First-principles data

DFT-PBEsol predicts that Nb (Im-3m) has a volume of the conventional unit cell of 34.96 Å³ and a number of atoms in the cell of 2. DFT-r2SCAN predicts that rhombohedral RbLuSe2 (R-3m) has a conventional cell volume (hexagonal axes, 12 atoms) of 353.3 Å³.